## BaSrMnO3(OH) in P21, no. 4
r²SCAN+rVV10 results
largest atomic magnetic moment: 3.02 μB
saturation magnetisation μ_0M_s: 0.00 T
lowest energy among non-FM spin configurations, referenced to FM: -23 meV per magnetic atom

## SrCaIBr3 in P21
r2SCAN results
mean atomic volume: 33.9 Å³/atom

## Rh3ZnAl2 in P-3m1, no. 164
r²SCAN, from the Fermi surface results
mean intraband plasma frequency: 5.00 eV

## rock-salt magnesium selenide in Fm-3m, no. 225
r²SCAN+rVV10 results
mean longitudinal optical phonon energy ħω_LO: 40 meV
static dielectric constant used in the polaron calculation: 16.3

## KGe2N3 in Cmc21, no. 36
r2SCAN results
optical dielectric constant calculated with r2SCAN: 4.89

## V5Ge3 in I4/mcm, no. 140
r2SCAN results
net magnetization: 0.00 μB/atom

## TaNb6P7 in P-6m2, no. 187, neutral niobium vacancy (site 2 of 3), 42-atom cell, from the pure elements
PBE results
remark: doubtful
formation energy: 4.55 eV

## Hf3Zr2Sb3 in P63/mcm, no. 193
r²SCAN+rVV10 results
mean atomic volume: 21.7 Å³/atom